Calculated properties

Sc2SbS [Pnma] | r2SCAN meta-GGA | occupation n_3d per Sc atom: 1.8 | DOS-weighted average of E − EF over occupied Sc 3d states: -2.92 eV | occupation n_5s per Sb atom: 1.6 | DOS-weighted average of E − EF over occupied Sb 5s states: -9.93 eV | occupation n_5p per Sb atom: 4.1 | DOS-weighted average of E − EF over occupied Sb 5p states: -2.94 eV
CsClF4 [I4/mcm] | r2SCAN meta-GGA | occupation n_5p per Cs atom: 6.0 | occupied Cs 5p band centre relative to the VBM: -5.05 eV | occupation n_3p per Cl atom: 3.5 | occupied Cl 3p band centre relative to the VBM: -4.45 eV | occupation n_2p per F atom: 5.4 | occupied F 2p band centre relative to the VBM: -2.52 eV
Ru4AgGa5 [P4/mmm] | r2SCAN meta-GGA | occupation n_4p per Ga atom: 2.1 | DOS-weighted average of E − EF over occupied Ga 4p states: -4.14 eV
tetragonal YSnOSe2 [P4/nmm, no. 129] | r2SCAN+rVV10 | occupation n_4d per Y atom: 1.3 | DOS-weighted average of E − EF over occupied Y 4d states: -3.55 eV | occupation n_5s per Sn atom: 1.5 | DOS-weighted average of E − EF over occupied Sn 5s states: -6.95 eV | occupation n_5p per Sn atom: 1.6 | DOS-weighted average of E − EF over occupied Sn 5p states: -3.49 eV
Ca2Y3Se6 [C2/m] | r2SCAN+rVV10 | occupation n_4d per Y atom: 1.9 | occupation n_4p per Se atom: 4.9 | DOS-weighted average of E − EF over occupied Se 4p states: -4.25 eV
monoclinic Rh3Te4 [C2/m, no. 12] | r2SCAN meta-GGA | occupation n_4d per Rh atom: 8.4 | DOS-weighted average of E − EF over occupied Rh 4d states: -2.73 eV | occupation n_5s per Te atom: 1.8 | DOS-weighted average of E − EF over occupied Te 5s states: -12.13 eV | occupation n_5p per Te atom: 4.0 | DOS-weighted average of E − EF over occupied Te 5p states: -4.00 eV
tetragonal Li2AcUF8 [I-4, no. 82] | r2SCAN+U | occupation n_5f per U atom: 3.2 | occupied U 5f band centre relative to the VBM: -0.08 eV | occupation n_2p per F atom: 5.5 | occupied F 2p band centre relative to the VBM: -6.73 eV
orthorhombic Ti6TaBi [Amm2, no. 38] | r2SCAN meta-GGA | occupation n_3d per Ti atom: 2.9 | DOS-weighted average of E − EF over occupied Ti 3d states: -1.10 eV | occupation n_5d per Ta atom: 4.2 | DOS-weighted average of E − EF over occupied Ta 5d states: -1.32 eV | occupation n_6s per Bi atom: 1.6 | DOS-weighted average of E − EF over occupied Bi 6s states: -11.98 eV
trigonal KTa(PO4)2 [P-3, no. 147] | r2SCAN meta-GGA | occupation n_2p per O atom: 5.0 | occupied O 2p band centre relative to the VBM: -2.79 eV
Rb3RuCl7 [P4/mbm] | r2SCAN+rVV10 | occupation n_4p per Rb atom: 6.0 | occupied Rb 4p band centre relative to the VBM: -9.52 eV | occupation n_4d per Ru atom: 6.2 | occupied Ru 4d band centre relative to the VBM: -3.45 eV | occupation n_3p per Cl atom: 5.5 | occupied Cl 3p band centre relative to the VBM: -2.36 eV
monoclinic LaCu2As2O4Te2 [C2/m, no. 12] | r2SCAN meta-GGA | occupation n_5s per Te atom: 1.8 | DOS-weighted average of E − EF over occupied Te 5s states: -11.44 eV | occupation n_5p per Te atom: 4.5 | DOS-weighted average of E − EF over occupied Te 5p states: -2.89 eV
ScHf2Pd4Si4 [Immm] | r2SCAN meta-GGA | occupation n_3d per Sc atom: 1.9 | DOS-weighted average of E − EF over occupied Sc 3d states: -1.96 eV | occupation n_5d per Hf atom: 3.1 | DOS-weighted average of E − EF over occupied Hf 5d states: -2.96 eV | occupation n_4d per Pd atom: 9.2 | DOS-weighted average of E − EF over occupied Pd 4d states: -4.23 eV
monoclinic B8O [C2/m, no. 12] | r2SCAN meta-GGA | occupation n_2p per B atom: 2.1 | occupied B 2p band centre relative to the VBM: -4.47 eV | occupation n_2p per O atom: 4.5 | occupied O 2p band centre relative to the VBM: -7.24 eV
Zr3Pt4Si4 [Immm] | r2SCAN meta-GGA | occupation n_4d per Zr atom: 3.1 | DOS-weighted average of E − EF over occupied Zr 4d states: -2.90 eV | occupation n_5d per Pt atom: 8.9 | DOS-weighted average of E − EF over occupied Pt 5d states: -4.68 eV | occupation n_3p per Si atom: 3.0 | DOS-weighted average of E − EF over occupied Si 3p states: -4.44 eV
tetragonal CaIrZn3 [P4/nmm, no. 129] | r2SCAN meta-GGA | occupation n_5d per Ir atom: 8.7 | DOS-weighted average of E − EF over occupied Ir 5d states: -2.33 eV | occupation n_3d per Zn atom: 10 | DOS-weighted average of E − EF over occupied Zn 3d states: -7.20 eV
orthorhombic VFe2Pt6 [Fmmm, no. 69] | r2SCAN meta-GGA | occupation n_3d per V atom: 3.8 | DOS-weighted average of E − EF over occupied V 3d states: -2.48 eV | occupation n_3d per Fe atom: 6.5 | DOS-weighted average of E − EF over occupied Fe 3d states: -3.74 eV | occupation n_5d per Pt atom: 9.0 | DOS-weighted average of E − EF over occupied Pt 5d states: -3.71 eV